First-principles data

Calculations on monoclinic Y3Sb2Se (space group C2/m) with r2SCAN meta-GGA yield a cell parameter a of 7.438 Å, a unit-cell edge length b of 12.87 Å, a c-axis lattice parameter of 4.288 Å, a density of 5.833 g cm⁻³, an average distance from each atom to its closest neighbor of 3.016 Å and an average distance from Sb to its 6 nearest neighbors of 3.049 Å.

Calculations on monoclinic TiSi3O8 (space group P2/m) ((001) biaxial strain, ε = +1.5%) with r2SCAN meta-GGA yield a largest O–ligand distance in the first coordination shell of 1.995 Å and a strain perpendicular to the (001) plane of -1.397 %.

Calculations on orthorhombic Sr2YCu2GaO7 (space group Ima2) with PBEsol+DMFT at 600 K yield a magnetic-ion share of the DMFT DOS at the gap edge where that share is smaller (0 if gapless or if a wide band sets the gap) of 67 %.

Calculations on trigonal LaSiNbO6 (space group P-31c) with TM yield a calculated smallest valence-to-conduction band gap at the same k-point of 3.207 eV.